Computed values

hexagonal Ti₂AlB₂ (titanium aluminum boride) in P-6m2 was studied in DFT-PBE, where its bulk elastic modulus equals 157 GPa.